Calculated properties

Crystal & Symmetry & Case & Functional & Remark & Result \\
\hline
Ag2InMnSe4 & I-4, tetragonal & - & r2SCAN+rVV10 & - & ΔE_hull 57 meV/atom; atomisation energy per atom 3.37 eV/atom; DOS at E_F 0.40 per eV per atom; unrenormalised electronic heat capacity coefficient 7.52 mJ/(mol K²); mass density 5.59 g cm⁻³ \\
Al3PdSc3Sn2 & P-62m, hexagonal & - & r²SCAN & - & ΔE_hull 24 meV/atom; atomisation energy per atom 4.41 eV/atom; DOS at E_F 0.45 per eV per atom; unrenormalised electronic heat capacity coefficient 9.63 mJ/(mol K²); mass density 5.27 g cm⁻³; DFT+SOC formation energy -0.687 eV/atom \\
FeNbP(010) surface & Pnma, orthorhombic & 5.3 Å thick layer & PBEsol+DMFT & - & γ_el 12.678 mJ/(mol K²) \\
BaBi2 & C2/m, monoclinic & - & r2SCAN+rVV10 & - & ΔE_hull 87 meV/atom; atomisation energy per atom 3.17 eV/atom; DOS at E_F 0.47 per eV per atom; unrenormalised electronic heat capacity coefficient 3.33 mJ/(mol K²); mass density 7.86 g cm⁻³; DFT+SOC formation energy -0.739 eV/atom \\
OS3Si2 & P-4n2, tetragonal & - & a learned potential, harmonic, on a structure that the potential relaxed and DFT didn't & - & MLIP ratio of the top to the bottom of the first phonon gap (1 if gapless) 1.15; E_ZP (ML potential) 69.9 meV/atom; S_vib (298 K, MLIP) 124.8 J/(mol K) \\
GaLaPtSi & Cmcm, orthorhombic & - & r²SCAN & - & ΔE_hull 0.0 meV/atom; atomisation energy per atom 5.35 eV/atom; DOS at E_F 0.41 per eV per atom; unrenormalised electronic heat capacity coefficient 3.88 mJ/(mol K²); mass density 8.73 g cm⁻³; DFT+SOC formation energy -1.068 eV/atom \\
MgPt3Zn2 & Cmmm & - & r²SCAN & - & ΔE_hull 2 meV/atom; atomisation energy per atom 4.35 eV/atom; DOS at E_F 0.22 per eV per atom; unrenormalised electronic heat capacity coefficient 3.06 mJ/(mol K²); mass density 14.08 g cm⁻³; DFT+SOC formation energy -0.695 eV/atom \\
LaPtSr & Pmmn, orthorhombic & - & r2SCAN+rVV10 & - & ΔE_hull 36 meV/atom; atomisation energy per atom 4.89 eV/atom; DOS at E_F 0.75 per eV per atom; unrenormalised electronic heat capacity coefficient 5.31 mJ/(mol K²); mass density 6.38 g cm⁻³; DFT+SOC formation energy -0.757 eV/atom \\
Hf3N6Sc2Ta & C2/m, monoclinic & - & r²SCAN & - & ΔE_hull 59 meV/atom; atomisation energy per atom 7.23 eV/atom; DOS at E_F 0.25 per eV per atom; unrenormalised electronic heat capacity coefficient 7.1 mJ/(mol K²); mass density 10.93 g cm⁻³; DFT+SOC formation energy -1.902 eV/atom \\
Bi7C12Fe8Pr21 & Fm-3m, cubic & - & r²SCAN & - & ΔE_hull 0.0 meV/atom; DOS at E_F 0.42 per eV per atom; unrenormalised electronic heat capacity coefficient 48.0 mJ/(mol K²); mass density 7.53 g cm⁻³; total moment (4f moments not included) 0.00 μB per formula unit \\
Sc3Se & Cmcm, orthorhombic & - & GGA-PBEsol & - & frequency of the lowest Γ-point optical mode (negative values denote imaginary frequencies) 106.5 cm⁻¹; average linear thermal expansion coefficient at 300 K 12.34 ppm/K; thermodynamic Grüneisen parameter γ_th at 300 K 1.402; C_p at 300 K 97.96 J/(mol K); standard entropy at 298.15 K 127.92 J/(mol K) \\
Zn0.69W0.19Ge0.12Ox glass & - & - & r2SCAN+rVV10 & a learned potential made the glass & vibrational entropy at 300 K 2.72 k_B per atom; E_ZPE 65.9 meV/atom \\